DFT results

[r2SCAN+rVV10] Mg2In2S5 in No. 164: maximum M_2 (longitudinal acoustic mode) = 156.00 10⁻¹⁵ s³/kg, Brillouin figure (n⁷p²/ρv)_max = 1625.7 10⁻⁹ m² s/kg, pressure coefficient of the mean refractive index = 24.07 10⁻³ per GPa, maximum stress-optic constant C = 42.62 per TPa
[r2SCAN+rVV10] Ag2InGaTe4 in I-4: maximum M_2 (longitudinal acoustic mode) = 95.04 10⁻¹⁵ s³/kg, Brillouin figure (n⁷p²/ρv)_max = 264 10⁻⁹ m² s/kg, pressure coefficient of the mean refractive index = -12.28 10⁻³ per GPa, maximum stress-optic constant C = 68.64 per TPa